We ran r2SCAN+D3 on cubic LuH$_2$ and found that its unit cell volume (Z = 4) is 122.6 Å³.

We ran PET-OMat-S (machine-learned potential) on Zn$_7$S$_4$Se$_3$ (No. 160) and found that its unit cell volume (hexagonal axes) is 909.2 Å³ and its number of atoms in the cell is 42.

When RuVCN (No. 186) is calculated with r²SCAN, the unit cell volume is 76.52 Å³ and the number of formula units Z is 2.

When Y3Sb2Se (Immm) is calculated with HSE12s+SOC, the unit cell volume (Z = 2) is 332.2 Å³.

When Ag$_3$Sn (No. 225) is calculated with WC, the unit cell volume (Z = 4) is 295.2 Å³.

We ran MS2 on Hf$_2$TaC$_3$ (No. 164) and found that its unit cell volume is 70.72 Å³, its number of atoms in the cell is 6 and its volume per atom is 11.79 Å³.

When NbFeB (No. 189) is calculated with r²SCAN, the unit cell volume (Z = 3) is 100.1 Å³.

When TiPbS$_2$Se$_2$ (No. 156) is calculated with rev-vdW-DF2, the unit cell volume is 139.4 Å³ and the number of formula units Z is 1.